Simulation summary

TbSb [Pm-3m] was studied in r²SCAN, where its heat of formation equals -1.0 eV atom⁻¹. Within r²SCAN, BaNbRhAs2 [I-4m2, tetragonal] is found to have a heat of formation of -0.9 eV atom⁻¹. Within r²SCAN+rVV10, VCrN [P31m, trigonal] (1/1 superlattice) is found to have a heat of formation of -0.7 eV atom⁻¹. Within r²SCAN+SOC, Ta2W3Nb2 [R-3m, rhombohedral] is found to have a heat of formation of 0.0 eV atom⁻¹. YMn5Si3 [Cmcm, orthorhombic] was studied in r²SCAN, where its heat of formation equals -0.4 eV atom⁻¹. Within r²SCAN, ScWMo4 [C2/m, monoclinic] is found to have a heat of formation of 0.0 eV atom⁻¹. Within r²SCAN+U, Li3MnO2F2 [Cmmm, orthorhombic] is found to have a heat of formation of -2.6 eV atom⁻¹. AgAu3InGa [P2_1/m, monoclinic] was studied in r²SCAN, where its heat of formation equals -0.1 eV atom⁻¹. Pd4Cu4Zn [I4/mmm] was studied in r²SCAN, where its heat of formation equals -0.2 eV atom⁻¹. Na2Ni(NH3)2(NH2)4 [I4/m, tetragonal] was studied in r²SCAN+rVV10, where its heat of formation equals -0.4 eV atom⁻¹. Within SevenNet-l3i5 (machine-learned potential), BaLuAuTe3 [Cmcm, orthorhombic] is found to have a heat of formation of -1.2 eV atom⁻¹. Within r²SCAN+U, Cs3MnO3 [P-1, triclinic] is found to have a heat of formation of -1.6 eV atom⁻¹.